[PBE] Ni4As3Bi in Pmm2: cell volume V (Z = 1) = 127.5 Å³